{"compound": "Cu2GaTi", "space_group": "Fm-3m", "system": "Zn(Cu), 1 in every 16 substituted", "method": "r2SCAN+D3(BJ)", "ΔE_sub [eV]": 0.48}
{"compound": "Ca3OSi", "space_group": "Imma", "system": "Te(Si), 1 in every 6 substituted", "method": "LDA", "remark": "doubtful: it includes the strain energy of another functional's geometry", "ΔE_sub [eV]": -0.63}
{"compound": "D019 YAl3", "space_group": "P63/mmc", "system": "Si substituting for Al, 1 in 18", "method": "SevenNet-l3i5 (machine-learned potential)", "ΔE_sub [eV]": -0.31}
{"compound": "TiSi2-type Al2Ru", "system": "Pb(Ru), 1 in every 8 substituted", "method": "LDA", "remark": "doubtful: it includes the strain energy of another functional's geometry", "ΔE_sub [eV]": 6.09}